DFT results

* Cr2AlNaO8 (C2/m): DFT (r2SCAN) unit-cell volume (24 atoms) 305.9 Å³, volume per atom 12.74 Å³
* Bi8Ni12O37 (P23): DFT (r2SCAN) unit-cell volume 628.1 Å³, number of atoms in the cell 57
* Ag3Cl4F2 (Imm2): r2SCAN+D3(BJ) unit-cell volume (Z = 2) 376.7 Å³
* CoCl2 (P-3m1): rev-vdW-DF2 unit-cell volume 59.37 Å³, number of formula units Z 1